DFT results

GGA-PBEsol predicts that PdFe (C2/m) has a cell volume (8 atoms) of 105.6 Å³.
r²SCAN gives Ta7Ni3O20 (P-1) a volume of the unit cell (Z = 2) of 672.6 Å³.
PET-OMat-S (machine-learned potential) gives TaGe2 (I4/mmm) a cell volume V of 99.09 Å³ and a number of formula units Z of 2.
GFN1-xTB (tight binding) gives SnGe3 (R3m) a unit cell volume (hexagonal axes) of 314.3 Å³, a number of atoms in the cell of 12 and a volume per atom of 26.19 Å³.
GGA-PBEsol gives KO (P6_3/mmc) a volume of the unit cell (8 atoms) of 141.4 Å³ and a volume per atom of 17.67 Å³.
r2SCAN+rVV10 predicts that TaCl5 (C2/m) has a volume of the unit cell of 1878 Å³ and a number of formula units Z of 12.
PET-MAD-S 1.6 (machine-learned potential) gives CdRh3 (P6_3/mmc) a cell volume (Z = 2) of 120.2 Å³.
r²SCAN gives DyCu4Ga8 (I4/mmm) a cell volume (26 atoms) of 394.9 Å³.